DFT results

With r2SCAN, we obtain for CoIr (#141) a magnetisation of 0.86 T and a spin polarisation at Fermi level of -27 %. With r2SCAN, we obtain for CuO20Ru4Sr10 (#87) a magnetisation of 0.024 T. Calculations on CePaSe2 (#166) with r2SCAN yield a magnetisation of 0.037 T. With r2SCAN, we obtain for BiCe3Na4S8 (#166) a magnetisation of 0.030 T. When Au2Mn (I4/mmm) is measured, the saturation moment per atom is 1.16 μB (tetragonal, in a saturating field, field-induced ferromagnetic state, extrapolated to infinite field and 0 K, magnetization). With r2SCAN, we obtain for Au2Mn (#139) a magnetisation of 0.98 T and a spin polarisation at Fermi level of -14 %. Calculations on BaF7Mo (#14) with r2SCAN+U yield a magnetisation of 0.085 T. Calculations on BaF7V2 (#14) with r2SCAN+U yield a magnetisation of 0.43 T. Calculations on CoMgSc (#63) with r2SCAN yield a magnetisation of 0.16 T and a spin polarisation at Fermi level of 5 %. Calculations on BaMn2O11Ru4 (#15) with r2SCAN+U yield a magnetisation of 0.11 T and a spin polarisation at Fermi level of 100 %. With r2SCAN, we obtain for AgBa2F6 (#64) a magnetisation of 0.079 T. Calculations on Ca5Al (Pnma) with r2SCAN yield a magnetisation of 0.022 T and a spin polarisation at Fermi level of -3 %. With r2SCAN+U, we obtain for CaF6Li2Ni (#146) a magnetisation of 0.21 T.